Simulation summary

With MACE-MPA-0 (machine-learned potential), we obtain for BaLaZn₄ [P6/mmm, #191] a volume of the unit cell (Z = 1) of 157.7 Å³ and a volume per atom of 26.28 Å³.
Calculations on RbIn₄ [I4/mmm, #139] with r2SCAN meta-GGA yield a volume of the unit cell (10 atoms) of 310.5 Å³.
Calculations on Sr₆Mg₃Zn [P2₁/m, #11] with r2SCAN meta-GGA yield a volume of the unit cell of 777.4 Å³ and a number of formula units Z of 2.
With GFN1-xTB (tight binding), we obtain for Ge₃Si₂ [Imm2, #44] a volume of the unit cell of 467.5 Å³ and a number of formula units Z of 4.
Calculations on D022 VNi₃ with DFT (PBE) yield a volume of the unit cell of 89.84 Å³ and a number of atoms in the cell of 8.
With HISS, we obtain for Y₃Co₂Ni [P4/mmm, #123] a volume of the unit cell of 125.2 Å³ and a number of formula units Z of 1.
With HSE06 hybrid DFT, we obtain for Ba3Be3As2PH3 [R3] a volume of the unit cell (hexagonal axes, 36 atoms) of 643.6 Å³ and a volume per atom of 17.88 Å³.
Calculations on Ru₃Ir [Pm3̄m, #221] with r2SCAN meta-GGA yield a volume of the unit cell of 54.80 Å³, a number of atoms in the cell of 4 and a volume per atom of 13.70 Å³.
With DFT-LDA, we obtain for Sc₂Sn [P6₃/mmc, #194] a volume of the unit cell of 127.1 Å³ and a number of atoms in the cell of 6.
With r2SCAN meta-GGA, we obtain for In₃BN₃P [Cm, #8] a volume of the unit cell (Z = 2) of 244.2 Å³.
With HSE06 hybrid DFT, we obtain for Zn₂SeS [R3m, #160] a volume of the unit cell (hexagonal axes) of 257.7 Å³, a number of formula units Z of 3 and a volume per atom of 21.48 Å³.
Calculations on RePdAs [P-62m] with DFT (PBEsol) yield a volume of the unit cell of 132.2 Å³, a number of atoms in the cell of 9 and a volume per atom of 14.69 Å³.
With r2SCAN meta-GGA, we obtain for GdYO₃ [P3m1, #156] a volume of the unit cell of 69.35 Å³ and a number of formula units Z of 1.
With r2SCAN meta-GGA, we obtain for gamma-Si3N4 [Fd-3m] a volume of the unit cell of 462.1 Å³, a number of formula units Z of 8 and a volume per atom of 8.252 Å³.
Calculations on Li₁₆Cu₅Ge₅Te₃ [R3m, #160] with r2SCAN meta-GGA yield a volume of the unit cell (hexagonal axes) of 1380 Å³ and a number of atoms in the cell of 87.
With r2SCAN meta-GGA, we obtain for BaTh₂Cu₆ [P6/mmm, #191] a volume of the unit cell of 190.0 Å³ and a number of formula units Z of 1.
With SevenNet-l3i5 (machine-learned potential), we obtain for HfTiRhAg₃ [P4mm, #99] a volume of the unit cell of 104.8 Å³ and a number of formula units Z of 1.
Calculations on InAlP2 [P-4m2] with DFT (PBE) yield a volume of the unit cell of 93.69 Å³ and a number of formula units Z of 1.
Calculations on BaSrNb2O6 [Fm-3m] with DFT (PBEsol) yield a volume of the unit cell (40 atoms) of 530.0 Å³ and a volume per atom of 13.25 Å³.
With r2SCAN+D4, we obtain for LiGe₂Cl₃ [P3̄m1, #164] a volume of the unit cell of 313.0 Å³, a number of atoms in the cell of 12 and a volume per atom of 26.08 Å³.
With r2SCAN meta-GGA, we obtain for FeSb [P63/mmc] (remark: doubtful) a volume of the unit cell (Z = 2) of 74.02 Å³.
Calculations on Er₃Au₃Sb₄ [I4̄3d, #220] with r2SCAN meta-GGA yield a volume of the unit cell of 950.4 Å³ and a number of atoms in the cell of 40.
With DFT (PBEsol), we obtain for La₃Ni₂N₆ [I4/mmm, #139] (remark: not the ground state; doubtful) a volume of the unit cell of 299.4 Å³, a number of atoms in the cell of 22 and a volume per atom of 13.61 Å³.
Calculations on Cu₄GaGe [Cmcm, #63] with r2SCAN meta-GGA yield a volume of the unit cell (24 atoms) of 318.7 Å³.